| compound | space group | theory | result |
|---|---|---|---|
| beta-TaNO | - | DFT-LDA | unit cell volume 124.4 Å³; number of atoms in the cell 12 |
| K<sub>3</sub>RbZnP<sub>2</sub> | R3m | PET-MAD-S 1.6 (machine-learned potential) | cell volume V (hexagonal axes) 739.0 Å³; number of formula units Z 3 |
| CsMn<sub>2</sub>B<sub>2</sub> | I4/mmm | DFT (PBE) | volume of the conventional unit cell (10 atoms) 196.7 Å³ |
| ZrCu<sub>2</sub>Sn<sub>2</sub> | I4/mmm | OFR2 | unit-cell volume 186.2 Å³; number of atoms in the cell 10 |
| Ta<sub>2</sub>O<sub>5</sub> (tantalum(V) oxide) | Pmmn | DFT (r2SCAN) | cell volume (14 atoms) 193.4 Å³ |
| HfZrCN | I4<sub>1</sub>md | r2SCAN+SOC | volume of the unit cell (Z = 4) 196.8 Å³ |
| Ni3Al9O16 | P1 | DFT (r2SCAN) | unit-cell volume 261.8 Å³; number of atoms in the cell 28 |
| Zn<sub>2</sub>SSe | R-3m | DFT (PBEsol) | cell volume V (hexagonal axes) 204.8 Å³; number of formula units Z 3 |